FePO (P2_1/c); PBEsol (remark: without LO-TO splitting); top zone-centre optical mode: 639 cm-1